{"formula": "La3RhC4", "sg": "Immm", "xc": "r2SCAN+rVV10", "mass per unit volume [g/cm^3]": 7.30, "decomposition energy (negative if stable) [meV atom⁻¹]": 173, "cohesive energy per atom [eV atom⁻¹]": 6.44, "total density of states (TDOS) at EF [per eV per atom]": 0.48}
{"formula": "a-YHfZrSiOx (Y:Hf:Zr:Si = 55:20:20:5)", "xc": "r2SCAN+rVV10", "remark": "a learned potential made the glass", "dens. [g/cm^3]": 5.97}
{"formula": "a-Zr-La-Hf-O-N (cation ratio Zr:La:Hf = 37:36:27, N/(N+O) = 0.3)", "xc": "r2SCAN+rVV10", "remark": "a learned potential made the glass", "dens. [g/cm^3]": 6.81}
{"formula": "WOsB4", "sg": "P-6m2, #187", "xc": "DFT (r2SCAN)", "mass per unit volume [g/cm^3]": 12.51, "decomposition energy (negative if stable) [meV atom⁻¹]": 61, "cohesive energy per atom [eV atom⁻¹]": 7.11, "total density of states (TDOS) at EF [per eV per atom]": 0.29}
{"formula": "Cu2HgSiSe2S2", "sg": "C2", "xc": "r2SCAN+rVV10", "mass per unit volume [g/cm^3]": 5.85, "decomposition energy (negative if stable) [meV atom⁻¹]": 21, "cohesive energy per atom [eV atom⁻¹]": 3.59}
{"formula": "K2CdTe2", "sg": "Ibam, #72", "xc": "r2SCAN+rVV10", "mass per unit volume [g/cm^3]": 3.95, "decomposition energy (negative if stable) [meV atom⁻¹]": -25, "cohesive energy per atom [eV atom⁻¹]": 2.65}
{"formula": "WSi metallic glass (atomic ratio W:Si = 80:20)", "xc": "DFT (r2SCAN)", "remark": "a learned potential made the glass", "dens. [g/cm^3]": 16.3}
{"formula": "V3Se3S", "sg": "Cm", "xc": "DFT (r2SCAN)", "mass per unit volume [g/cm^3]": 5.218, "⟨dNN⟩ [angstrom]": 2.480, "unit cell dimension a [angstrom]": 13.13, "cell parameter along the b axis [angstrom]": 3.647, "c-axis length [angstrom]": 6.317, "β angle of the conventional unit cell [°]": 117.5}